Computed values

| Formula | Symmetry | Method | Unit-cell volume (24 atoms) [Å³] |
|---|---|---|---|
| Re2MoO9 | Cmmm | DFT (PBEsol) | 349.2 |